Computed values

| formula | symmetry | method | result |
|---|---|---|---|
| Ga<sub>3</sub>Ge<sub>2</sub>O<sub>14</sub>SbSr<sub>3</sub> | P321 | r2SCAN+D3(BJ) | unit cell volume 308.7 Å³; number of formula units Z 1 |
| Cd<sub>2</sub>SSe | Cm | PET-OMAD-S (machine-learned potential) | conventional cell volume 211.2 Å³; number of formula units Z 2 |
| Mo<sub>2</sub>STe<sub>5</sub>W | Cm | rev-vdW-DF2 | conventional cell volume (Z = 2) 441.2 Å³; volume per atom 24.51 Å³ |
| CaMnO<sub>6</sub>Si<sub>2</sub> | C2/c | r2SCAN+U | conventional cell volume (40 atoms) 462.8 Å³ |
| AsRhSr | P2<sub>1</sub>3 | DFT (r2SCAN) | unit-cell volume 278.2 Å³; number of formula units Z 4 |
| Ag<sub>2</sub>FeO<sub>12</sub>P<sub>3</sub>Zn<sub>2</sub> | Cc | DFT (PBEsol) | cell volume V (Z = 4) 880.8 Å³; volume per atom 11.01 Å³ |
| Ca<sub>2</sub>O<sub>6</sub>TiZr | P4/mmm | DFT (PBEsol) | cell volume 125.7 Å³; number of atoms in the cell 10; volume per atom 12.57 Å³ |
| ZrIr7 | Fm-3m | r2SCAN+SOC | volume of the conventional unit cell 473.9 Å³; number of atoms in the cell 32 |
| Ga<sub>4</sub>Hg<sub>3</sub>Sr<sub>2</sub>Zn | P-4m2 | DFT (r2SCAN) | unit-cell volume 228.2 Å³; number of formula units Z 1 |
| AlBNSb | P-6m2 | PET-MAD-S 1.6+D3(BJ) (machine-learned potential) | volume of the conventional unit cell 73.22 Å³; number of formula units Z 1 |
| Br<sub>2</sub>Pd | C2/c | DFT (LDA) | volume of the unit cell 290.9 Å³; number of atoms in the cell 12 |
| AlGaO<sub>12</sub>W<sub>2</sub>Y<sub>2</sub> | P-3 | PET-OMAD-S (machine-learned potential) | conventional cell volume (18 atoms) 201.5 Å³ |
| O<sub>4</sub>PtSn | I4<sub>1</sub>md | hybrid DFT (HSE06) | unit cell volume 272.4 Å³; number of formula units Z 4 |
| chalcopyrite MgP<sub>2</sub>Si | - | rev-vdW-DF2 | volume of the conventional unit cell 336.0 Å³; number of atoms in the cell 16; volume per atom 21.00 Å³ |
| PPbSr | P-6m2 | DFT (PBE) | conventional cell volume (3 atoms) 89.92 Å³ |
| LaSe<sub>4</sub>Y<sub>3</sub> | R-3m | r2SCAN+rVV10 | volume of the conventional unit cell (hexagonal axes, Z = 3) 593.3 Å³ |